Calculated properties

ordered Rb0.5K1.5ZnSe2 (No. 8) | LDA | cell volume (20 atoms): 560.4 Å³ | volume per atom: 28.02 Å³
MgCd4ZnSe6 (P3m1) | PBEsol | volume of the unit cell (12 atoms): 321.9 Å³
Rh2GaB2 (No. 139) | HISS+SOC | volume of the unit cell (Z = 2): 108.2 Å³ | volume per atom: 10.82 Å³
monteponite (cadmium oxide) | HSE06 | unit cell volume: 105.3 Å³ | number of formula units Z: 4 | volume per atom: 13.16 Å³
SrLaNiO4 (I4mm) | r²SCAN+U | unit cell volume: 182.1 Å³ | number of formula units Z: 2
Cu2RuO5 (No. 4) | r2SCAN | cell volume: 340.5 Å³ | number of atoms in the cell: 32
VPd6In (No. 123) | r2SCAN | unit cell volume: 121.9 Å³ | number of formula units Z: 1
Ra2LaBiO6 (C2/m) | HSE06 | volume of the conventional unit cell (Z = 2): 348.0 Å³